DFT results

NbNiCuAl (space group F4̄3m); r²SCAN+rVV10; unit cell volume (Z = 4) 214.8 Å³
Ge₃N₂P₂ (space group Pm); MACE-MPA-0 (machine-learned potential); volume of the conventional unit cell 231.4 Å³; number of atoms in the cell 14; volume per atom 16.53 Å³
RhCo₅ (space group P4/mmm); DFT-PBEsol; unit-cell volume (Z = 1) 66.38 Å³; volume per atom 11.06 Å³
AlB2-type TaB2 (space group P6/mmm); DFT-PBE; cell volume V (3 atoms) 27.71 Å³
HfTi₂MoN₄ (space group P3̄m1); DFT-r2SCAN; unit cell volume (8 atoms) 83.31 Å³; volume per atom 10.41 Å³
MgZnGe2O6 (space group R3); DFT-PBE; volume of the conventional unit cell (hexagonal axes) 310.9 Å³; number of atoms in the cell 30
V4SiTe8 (space group F-43m); DFT-r2SCAN (remark: doubtful); conventional cell volume (Z = 4) 1381 Å³
BaPbBiTaO₆ (space group R3); DFT-r2SCAN; volume of the unit cell (hexagonal axes) 471.0 Å³; number of atoms in the cell 30
RbCuCoF₆ (space group C2/c); DFT-r2SCAN; cell volume V 532.4 Å³; number of formula units Z 4
MgZn (space group C2/m); PET-MAD-S 1.6 (machine-learned potential); unit-cell volume 141.2 Å³; number of formula units Z 4; volume per atom 17.65 Å³
Zn₃BeSe₄ (space group P4̄3m); r²SCAN+rVV10; cell volume (8 atoms) 168.0 Å³
Lu₆As₂Sb₃Bi (space group C2/m); MACE-MPA-0 (machine-learned potential); unit cell volume 640.1 Å³; number of formula units Z 2; volume per atom 26.67 Å³
AlRhH₆ (space group R3̄m); PET-OMat-S (machine-learned potential); volume of the conventional unit cell (hexagonal axes, Z = 3) 164.9 Å³
CaLaPd2Zn2 (space group P-3m1); DFT-r2SCAN; conventional cell volume 131.0 Å³; number of atoms in the cell 6
C10H8N2O4S (space group P-1); r²SCAN+rVV10; cell volume (Z = 2) 502.0 Å³
Ge₃Si₇ (space group R3m); DFT-PBEsol; cell volume V (hexagonal axes) 623.0 Å³; number of formula units Z 3
MgCu4Sn-type YMgNi₄; DFT-PBEsol; unit cell volume 329.0 Å³; number of atoms in the cell 24
wurtzite GaAs (space group P63mc); r²SCAN+D3(BJ)-ATM; volume of the unit cell (Z = 2) 89.94 Å³; volume per atom 22.49 Å³
diamond-cubic germanium; DFT (LDA); volume of the conventional unit cell 182.4 Å³; number of atoms in the cell 8
MgCd₂BeSSe₃ (space group Pm); optB88-vdW; unit-cell volume (8 atoms) 196.2 Å³
GaAl₃As₂PSb (space group Pm); DFT-r2SCAN; conventional cell volume 190.4 Å³; number of formula units Z 1
Sc₆VTe₂ (space group P6̄2m); DFT (LDA); cell volume V (Z = 1) 189.7 Å³
Ti4Cu15O (space group P-3); DFT-r2SCAN; conventional cell volume 487.6 Å³; number of formula units Z 2
A15 Nb₃Au; DFT-r2SCAN; unit-cell volume 141.8 Å³; number of formula units Z 2